First-principles data

HSE run on ZnGa2SeSTe2 (P1), -3% biaxial strain in the (100) plane, other dimensions held finished: calculated E_g (direct) = 2.312 eV